Calculated properties

1. CdZrIrNi (F-43m, No. 216): r²SCAN volume of the conventional unit cell (16 atoms) 261.0 Å³
2. C<sub>24</sub>H<sub>24</sub>N<sub>2</sub>O<sub>8</sub> (P-1, No. 2): r2SCAN+rVV10 unit cell volume 515.6 Å³, number of atoms in the cell 58
3. HfSiC<sub>2</sub> (P-4m2, No. 115): LAK unit-cell volume (4 atoms) 53.04 Å³
4. RbLiCaTe<sub>2</sub> (I-4m2, No. 119): SCAN cell volume (10 atoms) 370.5 Å³
5. Cd2As2O7 (P-1): GGA-PBEsol cell volume 304.2 Å³, number of atoms in the cell 22
6. Tl<sub>2</sub>Fe<sub>3</sub>Mo<sub>2</sub>O<sub>11</sub> (C2, No. 5): r²SCAN cell volume V 648.0 Å³, number of atoms in the cell 36
7. C4H10O6Zn (C2/c): r2SCAN+rVV10 volume of the unit cell (84 atoms) 721.6 Å³, volume per atom 8.590 Å³
8. CrMn2C2 (Pnma): GGA-PBE unit cell volume (Z = 4) 170.2 Å³
9. ZrPbO<sub>4</sub> (I4<sub>1</sub>md, No. 109): HSE06 unit cell volume 318.9 Å³, number of atoms in the cell 24, volume per atom 13.29 Å³
10. post-perovskite MgSiO<sub>3</sub>: vdW-DF volume of the conventional unit cell 172.7 Å³, number of formula units Z 4
11. Pb<sub>15</sub>HgO<sub>16</sub> (Cm, No. 8): HSE06+D3 unit-cell volume 1182 Å³, number of atoms in the cell 64, volume per atom 18.47 Å³
12. Ce<sub>2</sub>CoSb<sub>4</sub> (P-4m2, No. 115): r2SCAN+rVV10 unit cell volume 183.3 Å³, number of formula units Z 1
13. C<sub>6</sub>H<sub>11</sub>Cl<sub>5</sub>OZr (P-1, No. 2): r2SCAN+rVV10 volume of the conventional unit cell 635.5 Å³, number of atoms in the cell 48
14. CaAl<sub>2</sub>C<sub>2</sub> (P-3m1, No. 164): PET-OMat-S (machine-learned potential) cell volume (5 atoms) 65.69 Å³, volume per atom 13.14 Å³
15. CaAg<sub>5</sub>Cd (I-4m2, No. 119): GGA-PBEsol unit cell volume (14 atoms) 271.5 Å³, volume per atom 19.39 Å³
16. ZnIn<sub>2</sub>GeAs<sub>4</sub> (I-42m, No. 121): SG4 conventional cell volume (Z = 2) 402.4 Å³